Computed values

- R-3c Zr3O(10-11) on P63/m Nb3Te4(10-10): r2SCAN+rVV10 interfacial work of separation 1.89 J m⁻², d_min (film–substrate) 2.14 Å, work function difference (Zr3O minus Nb3Te4) -1.73 eV
- Pnma Nb2C(100) on P63/mmc La(0001): r2SCAN+rVV10 interfacial work of separation 2.84 J m⁻², d_min (film–substrate) 2.66 Å, work function difference (Nb2C minus La) 0.206 eV
- Mg2Sn(111) grown on CaO(100): r2SCAN+rVV10 interfacial work of separation 0.771 J m⁻², d_min (film–substrate) 2.04 Å, potential step due to the interface dipole 1.73 eV
- La2SiO5(010) grown on PbTe(100): r2SCAN+rVV10 interfacial work of separation 0.53 J m⁻², d_min (film–substrate) 2.29 Å, potential step due to the interface dipole -0.31 eV